{"compound": "FeCoPt2", "space_group": "Fm-3m", "method": "PBEsol", "remark": "not the ground state", "unit cell volume (16 atoms) [Å³]": 213.2, "volume per atom [Å³]": 13.33}